At the r²SCAN level, a dimolybdenum boride/AlGaN2 (000-1) stack shows an interfacial energy per unit area (γ_int) of 2.13 J/m2.

According to SevenNet-l3i5 (machine-learned potential), FeB-type TiSi ((001)-plane biaxial strain: -0.5%) (remark: without LO-TO splitting) has an ω_max(Γ) of 443 cm-1.

At the r²SCAN level, CoIr2Al3 in P4/mmm, tetragonal shows a volume per atom of 13 Å³ per atom.

According to r²SCAN, Y2Cu2Ag in P4/mbm, tetragonal has an electric field gradient V_zz at Ag of 8.79 ×10²¹ V/m² and a (V_xx − V_yy)/V_zz at the Ag site of 0.00.

At the PBEsol level, ScLaPt2Al2 in P-3m1, trigonal (remark: without LO-TO splitting) shows an ω_max(Γ) of 331 cm-1.

At the r2SCAN+SOC level, Ru6PtNi2 in P-3m1, trigonal shows a volume per atom of 13 Å³ per atom.

According to HSE06, alpha-Cu2P2O7 has a calculated E_gap of 4.3 eV.

At the HSE06+D3 level, C3H5NTe2 in P-1, triclinic (at 1 gigapascals) shows a calculated minimum direct energy gap of 2.784 eV.